DFT results

We ran r2SCAN+U on MgNiF5 (space group P21/c) and found that its second-order elastic constant C44 is 38.7 GPa, its second-order elastic constant C55 is 38.2 GPa, its second-order elastic constant C66 is 85.5 GPa, its second-order elastic constant C15 is 3.5 GPa, its second-order elastic constant C25 is 5.6 GPa and its second-order elastic constant C35 is -10.1 GPa. We ran HSE on NiAuBi3 (space group P21/m) (+4.5% shear strain between [010] and [001]) and found that its density of states within about 0.2 eV of the Fermi energy is 0.361 states/eV per atom, its elastic strain energy is 1.428 meV/atom and its stress in shear is 0.468 GPa. When tin replacing phosphorus in ordered Ga0.75Al0.25P (space group I-42m) (1 in 16) is calculated with GGA-PBEsol, the calculated max. energy gap near EF is 0.601 eV and the calculated occupied-unoccupied gap is 0.000 eV. We ran r2SCAN+rVV10 on Tl8PbSnTe6 (space group I4/m) and found that its volume per atom is 32.0 Å3/atom.